Calculated properties

r2SCAN run on tetragonal Mg₃Si₂ (space group P4/mbm, No. 127), carbon at an interstitial site (Cᵢ) finished: volume that one added C atom takes up = 3.3 Å³, change of the cell's net moment with one C atom added = 0.00 μB